Simulation summary

Crystal, Space group, Case, Method, Result
Sr2PtO4, Pbca, "gap: HSE06, wavelength: 589, thickness: 500", "an independent-particle absorption spectrum (r2SCAN, shifted to HSE06's gap)", computed optical absorption edge minus bandgap 0.20 eV; optical constant n at 589 nm 2.65; optical anisotropy Δn (589 nm) 0.479
GeSi₇, "P4̄3m, No. 215", -, "an independent-particle absorption spectrum (r2SCAN, shifted to G0W0's gap)", computed optical absorption edge minus bandgap 1.92 eV; optical anisotropy Δn (589 nm) 0.000; optical constant n at 589 nm 3.69